Calculated properties

* BaSrIn4 (P-6m2): HSE06 hybrid DFT K<sub>HSE06</sub> 36 GPa, modulus of rigidity from HSE06 30 GPa, Young's modulus E from the HSE06 hybrid functional 70 GPa
* Mo<sub>2</sub>O<sub>3</sub> (#167): HSE06 hybrid DFT K<sub>HSE06</sub> 312 GPa, modulus of rigidity from HSE06 187 GPa, Young's modulus E from the HSE06 hybrid functional 467 GPa